Computed values

r2SCAN + SOC gives zinc-blende BeTe a valence split off energy of 0.93 eV, a valence spin splitting of 0.00 meV and a conduction spin splitting of 0.00 meV.